Calculations on LaY2Al (space group Immm) with r2SCAN yield a reflectance at 450 nm of 57 %, a reflectance at 550 nm of 57 %, a reflectance at 633 nm of 57 % and a reflectance at 650 nm of 57 %.

With r2SCAN, we obtain for AgSe₂Tm (space group P2₁2₁2₁, #19) a minimum Ag–Se interatomic distance of 2.70 Å and a minimum Tm–Se interatomic distance of 2.81 Å.

Calculations on a S vacancy defect in CsS₂Tm (space group R3̄m, #166) with r2SCAN+rVV10 with HSE06 band edges (remark: further charges may be stable) yield a photoluminescence linewidth at room temperature for recombination of a valence-band hole with the defect in charge state +1 of 0.46 eV.

With r2SCAN, we obtain for strontium magnesium fluoride (space group Cmc2₁, #36) a minimum Mg–F interatomic distance of 1.94 Å and a minimum Sr–F interatomic distance of 2.45 Å.